Calculated properties

La8RhIr4 [R-3m]
functional: DFT (r2SCAN)
calculated band gap with spin-orbit coupling: 0.00 eV

cubic rubidium tetrahydroborate [F4̄3m]
functional: r²SCAN+D4
formation energy: -0.45 eV per atom
measured: RbBH4 (Fm-3m): formation enthalpy -246 kJ/mol, or -0.425 eV/atom (298 K)

Zr₂Cd [I4/mmm]
functional: Meep, on r²SCAN
contrast of the mask's dense lines: 93.1 %
mask's difference in best focus between two pitches: 11.5 nm

chromium monosulfide [P6₃/mmc]
functional: r²SCAN+SOC
remark: not the ground state
magnetic moment: 1.53 μB per atom

Ca3Pd4Sn4 [Immm]
functional: DFT (r2SCAN)
absorption of a small sphere in water (400 to 700 nm): 30 μm²/μm³
absorption of a small sphere in water (700 to 1350 nm): 7.0 μm²/μm³

PtSc6O12 [R-3]
functional: DFT (r2SCAN)
magnetic moment: 0.11 μB per atom

HfZrZn₆ [P6̄m2]
functional: DFT (r2SCAN)
absorption of a small sphere in water (400 to 700 nm): 16 μm²/μm³
absorption of a small sphere in water (700 to 1350 nm): 5.1 μm²/μm³

Zn₂TeS [Cm], Cr dopant on a Zn site, 2a position with (x, y, z) = (0, 0, 0)
functional: hybrid DFT (HSE06)
transition level above valence band (+1/0): 0.01 eV
transition level below conduction band (+1/0): 2.09 eV
transition level above valence band (0/-1): 1.61 eV
transition level below conduction band (0/-1): 0.49 eV

LaY₂Ni₄In₂ [C2/m]
functional: DFT (r2SCAN)
interband ε2 (0.5 eV): 83
interband ε2 (0.75 eV): 47
interband ε2 (1 eV): 30
interband ε2 (1.25 eV): 23
interband ε2 (1.5 eV): 19
interband ε2 (2 eV): 18

TaSnSe₂ [P6₃/mmc]
functional: DFT (PBEsol)
lowest optical phonon at the zone centre (negative if imaginary): 12.43 cm⁻¹

CrTa₂O₅N [P1]
functional: hybrid DFT (HSE06)
calculated least direct gap: 3.16 eV
calculated band gap with spin-orbit coupling: 3.14 eV

Sr₉Ru₁₆O₄₈(O₂)₂ [P1̄]
functional: hybrid DFT (HSE06)
calculated least direct gap: 1.86 eV

Sr₂₁Co₁₄O₄₃ [P1̄]
functional: r²SCAN+U
energy above hull: 11 meV/atom
density: 5.28 g/cm³

P2/c GdTaO4(010) on Pnma SrGd2O4(100)
functional: r²SCAN+rVV10
work of separation: 0.93 J/m²
shortest distance across: 1.94 Å
interface dipole: 1.94 eV

Cs₂PoBr₂Cl₄ [I4/mmm]
functional: r²SCAN+rVV10 shifted to the HSE06 gap
refractive index at long wavelengths: 1.99
electronic permittivity: 3.97
refractive index at 589 nm: 2.08
birefringence at long wavelengths: 0.118
birefringence at 589 nm: 0.163
Abbe number: 14

La₃AlO [Pm3̄m]
functional: r²SCAN+rVV10
field gradient Vzz (La): -11.6 ×10²¹ V/m²
field gradient's asymmetry (La): 0.00
quadrupole coupling size (La): 58.0 MHz
highest NQR line (La): 12.4 MHz
field gradient Vzz (Al): 0.00 ×10²¹ V/m²
field gradient Vzz (O): 0.00 ×10²¹ V/m²

Fe₄Ge [I4/m]
functional: DFT (r2SCAN)
unscreened plasma energy of free electrons: 5.42 eV
least unscreened plasma energy over polarisations: 5.36 eV
lowest plasmon: 17.63 eV
plasmonic quality −ε1/ε2 at 633 nm: 0.09
sunlight absorbed by an opaque piece: 39 %
daylight through a 10 nm film: 25 %

Pu(HF₂)F₂ [Cmcm]
functional: DFT (r2SCAN)
formation energy: -3.29 eV per atom

In₄GaAs₂Sb₃ [R3m]
functional: DFT (r2SCAN)
volume: 31.2 Å³ per atom

Zr2Ir3Ge [R-3m]
functional: DFT (r2SCAN)
unscreened plasma energy of free electrons: 4.58 eV
least unscreened plasma energy over polarisations: 3.77 eV
lowest plasmon: 15.84 eV
sunlight absorbed by an opaque piece: 40 %
daylight through a 10 nm film: 22 %
width of hyperbolic range: 0.00 eV

Ce2Ni5Zn2 [R-3m]
functional: DFT (r2SCAN)
permittivity at 633 nm (ε1): -6.7
permittivity at 633 nm (ε2): 26

Li₂GeV₂SiO₁₀ [Pm]
functional: DFT (r2SCAN)
nearest neighbours (V–O): 1.60 Å
nearest neighbours (Si–O): 1.62 Å
nearest neighbours (Ge–O): 1.74 Å
nearest neighbours (Li–O): 1.98 Å

Ba₂ZnSe₃ [Pnma], (100) face, Ba-terminated, with Se, a half-occupied layer of Ba, Se, Zn and Se beneath, from the bulk band edges
functional: hybrid DFT (HSE06)
surface electron affinity: 0.72 eV

Ba₄SnI₄ [C2/m]
functional: r²SCAN + spin-orbit coupling
valence spin splitting: 0.00 meV
valence spin splitting coefficient α: 0.00 eV Å
conduction spin splitting: 0.00 meV
conduction spin splitting coefficient α: 0.00 eV Å

HfMn₃Ga₈ [P3m1]
functional: MS1
magnetic moment: 0.95 μB per atom

CaWMnP2 [I-4m2], +2% uniaxial strain along [100], other dimensions held
functional: DFT (PBEsol)
mean distance to the nearest neighbour: 2.513 Å
shortest distance from W to its first shell of neighbours: 2.372 Å
longest distance from W to its first shell of neighbours: 2.381 Å

Zr12TiIn3 [P4/mmm]
functional: DFT (r2SCAN)
field gradient Vzz (Ti): -2.06 ×10²¹ V/m²
field gradient's asymmetry (Ti): 0.00
quadrupole coupling size (Ti): 12.3 MHz
highest NQR line (Ti): 2.64 MHz

ErCu₂Si₂ [I4/mmm]
functional: DFT (r2SCAN)
states at the Fermi level: 0.22 per eV per atom

MoSeCl₃ [C2/c], absolute temperature 300 K
functional: r²SCAN+U+rVV10
frequency below which heat is carried (50%): 27 cm-1
frequency below which heat is carried (90%): 77 cm-1

3C-SiC [F-43m], Li on Si's site
functional: DD-RSH-CAM
emission width at 300 K (hole capture at charge -1): 0.41 eV

KCoScBr₆ [C2]
functional: r²SCAN+U+rVV10
distance to the next valence band of its spin: 0.01 eV

Ru₂O₃F₃ [R3̄]
functional: DFT (r2SCAN)
distance to the next valence band of its spin: 0.08 eV